DFT results

β1-NiZn; r²SCAN; E_coh: 3.31 eV atom⁻¹; total DOS at the Fermi energy: 0.45 per eV per atom
RbAuCl3 (C2/m), no spin; r²SCAN+rVV10; density ρ: 4.60 g cm⁻³; E_coh: 2.97 eV atom⁻¹
ordered Sn0.5Ge0.5O2 (No. 119), (100) plane strained biaxially by -3%; GGA-PBEsol; modulus of rigidity (Hill average): 59.43 GPa; modulus of elasticity (Hill average): 161.3 GPa; strain energy: 23.90 meV atom⁻¹; half-trace of the in-plane stress tensor (compression negative): -10.83 GPa; VRH Poisson's ratio: 0.357
TaNF (C2/m); r²SCAN; density ρ: 8.70 g cm⁻³
MnO6Os2 (No. 149); r²SCAN+U; magnetic moment per atom: 0.53 Bohr magnetons per atom
hexagonal La2O2S, under 4 GPa pressure; GGA-PBEsol; elastic stiffness c13: 88.47 GPa; elastic stiffness c33: 183.6 GPa; elastic stiffness c44: 72.43 GPa; VRH Poisson's ratio: 0.303; longitudinal acoustic velocity (polycrystalline average): 5.741 km s⁻¹; vt (polycrystal): 3.053 km s⁻¹
SnS (P42/mmc), on the lattice of PtS; r²SCAN; mean density of states in a window of roughly ±0.2 eV centred on EF: 0.477 states/eV per atom
H3NaNi (No. 221); r²SCAN; E_coh: 2.77 eV atom⁻¹